First-principles data

Compound  Space group  Theory  Remark  Formation energy [eV per atom]
AlCuPt2  #65  r²SCAN  -  -0.72
KNa2BiCl6  R3  r2SCAN+rVV10  -  -1.82
NpPu3Rb4S8  #166  r2SCAN+rVV10  -  -1.95
AcAsCuH  #156  r²SCAN  -  -0.96
In2IrRh  #225  r²SCAN  -  -0.33
B2Mg2Ru5Si  #127  r²SCAN  -  -0.35
ClCsF  #139  GGA-PBEsol  -  -1.89
GeV  #198  LDA  doubtful: it includes the strain energy of another functional's geometry  -0.32
Ag2Cs2MgS4Zn  #21  GGA-PBEsol  -  -0.91
C3TaW3Zr2  #156  GGA-PBEsol  -  -0.38
HfZrN  P-3m1  r²SCAN  -  -1.35
AgCl6HgRh  #163  r²SCAN  -  -0.78
Ba8LaSe10Y  #75  optPBE-vdW  doubtful: it includes the strain energy of another functional's geometry  -2.09
IrNiSc3  #59  r²SCAN  -  -0.63
Ru4ScTa3  #47  r²SCAN  -  -0.51
Al2SSe3Zn  #1  r²SCAN  -  -1.04